Calculated properties

## h-boron nitride (P6_3/mmc, no. 194), Be_B-B_N associate
HSE results
remark: B_N–Be_B(+1) may not be converged
metastable (+2/+1) level relative to the valence band maximum: 1.03 eV
metastable (+2/+1) level's depth below the conduction band minimum: 4.52 eV